First-principles data

HfSn3O8 (P2/m) was studied in DFT (PBEsol), where its unit cell volume equals 147.1 Å³, its number of atoms in the cell equals 12 and its volume per atom equals 12.26 Å³.